First-principles data

At the r²SCAN level, sulvanite-type copper tantalum sulfide shows a cell volume V (8 atoms) of 165.8 Å³ and a volume per atom of 20.72 Å³.

According to r²SCAN+U, HfVF6 (Fm-3m) has a cell volume V (32 atoms) of 539.8 Å³ and a volume per atom of 16.87 Å³.

At the r²SCAN level, W₃Ir₅ (Amm2, orthorhombic) shows a cell volume V (Z = 2) of 234.5 Å³.

According to vdW-DF-C09, Li2ZnGeTe2Se2 (P1) has a cell volume V of 213.2 Å³, a number of formula units Z of 1 and a volume per atom of 26.65 Å³.

At the MACE-MPA-0 (machine-learned potential) level, Os4GeSi3 (R3) shows a cell volume V (hexagonal axes) of 335.6 Å³ and a number of atoms in the cell of 24.

According to PBE, MgCdZn2Te4 (P-4m2) has a cell volume V of 258.9 Å³ and a number of formula units Z of 1.

According to r²SCAN, ZrTa₂C₃ (I4/mmm, tetragonal) has a cell volume V (Z = 2) of 140.5 Å³.

At the r²SCAN+rVV10 level, MgGa₂Te₄ (I4̄, tetragonal) shows a cell volume V (14 atoms) of 446.5 Å³ and a volume per atom of 31.89 Å³.

According to r²SCAN, AuCuFe₂O₄ (P6̄m2, hexagonal) has a cell volume V of 94.88 Å³ and a number of atoms in the cell of 8.

At the PBEsol level, TiGeO4 (P63mc) (remark: doubtful) shows a cell volume V of 271.6 Å³ and a number of atoms in the cell of 12.

According to r²SCAN, Au₆InSn (P4/mmm, tetragonal) has a cell volume V (8 atoms) of 149.5 Å³ and a volume per atom of 18.69 Å³.

According to MACE-MPA-0+D3(BJ) (machine-learned potential), Al₅N₃As₂ (C2, monoclinic) has a cell volume V (20 atoms) of 285.9 Å³.